DFT results

crystal & symmetry & functional & result \\
\hline
Ga2KMo6N9 & P-6 & DFT-r2SCAN & shear modulus G 108 GPa; modulus of elasticity in tension 267 GPa \\
MnRbTe2 & I-4m2 & DFT-r2SCAN & shear modulus G 10 GPa; modulus of elasticity in tension 27 GPa \\
TiRuAs & P-62m & r2SCAN+rVV10 & shear modulus G 89 GPa; modulus of elasticity in tension 234 GPa \\
Au7Cs4Sn2 & R-3m & DFT-r2SCAN & shear modulus G 13.7 GPa; modulus of elasticity in tension 36.7 GPa; Poisson's coefficient ν 0.34; ρ 8.69 g/cm3; bulk modulus B 38.9 GPa; universal anisotropy index A^U 0.79 \\
NS4Sc5 & Immm & r2SCAN+rVV10 & shear modulus G 75 GPa; modulus of elasticity in tension 186 GPa \\
BPTa2 & P63/mmc & DFT-r2SCAN & shear modulus G 161 GPa; modulus of elasticity in tension 392 GPa; Poisson's coefficient ν 0.22; ρ 12 g/cm3; bulk modulus B 231 GPa; universal anisotropy index A^U 0.40 \\
TiRh5In4 & P4/mmm & DFT-r2SCAN & shear modulus G 51.9 GPa; modulus of elasticity in tension 142 GPa; Poisson's coefficient ν 0.37; ρ 10.5 g/cm3; bulk modulus B 175 GPa; universal anisotropy index A^U 3.0 \\
Lu2MgS4 & Fd-3m & DFT-r2SCAN & shear modulus G 29 GPa; modulus of elasticity in tension 76 GPa \\
Rb2S7Sb4 & P-1 & r2SCAN+rVV10 & shear modulus G 6.6 GPa; modulus of elasticity in tension 17.8 GPa; Poisson's coefficient ν 0.34; ρ 3.72 g/cm3; bulk modulus B 17.8 GPa; universal anisotropy index A^U 3.8 \\
Hf2OsSi2 & C2/m & DFT-r2SCAN & shear modulus G 107 GPa; modulus of elasticity in tension 270 GPa \\
Li3AlF6 & C2/m & DFT-r2SCAN & shear modulus G 36 GPa; modulus of elasticity in tension 86 GPa \\
O9P3Rh & P-1 & DFT-r2SCAN & shear modulus G 32.6 GPa; modulus of elasticity in tension 69.5 GPa; Poisson's coefficient ν 0.07; ρ 3.13 g/cm3; bulk modulus B 23.2 GPa; universal anisotropy index A^U 2.3 \\